Crystal  Symmetry  Functional  Result
NaW2O6  P4/mmm  DFT-r2SCAN  ρ_calc 7.17 g/cc; decomposition energy (negative if stable) -1 meV/atom; E_coh 6.12 eV per atom; total DOS at the Fermi energy 0.15 per eV per atom
Re2Co2BeSi  C2/m  DFT-r2SCAN  ρ_calc 13.24 g/cc; decomposition energy (negative if stable) 20 meV/atom; E_coh 5.81 eV per atom; total DOS at the Fermi energy 0.53 per eV per atom
LiOsO3  P321  DFT-r2SCAN  ρ_calc 7.37 g/cc; E_coh 5.11 eV per atom
full-Heusler Ru2VGe  -  DFT-r2SCAN  ρ_calc 10.10 g/cc; E_coh 5.71 eV per atom; total DOS at the Fermi energy 0.65 per eV per atom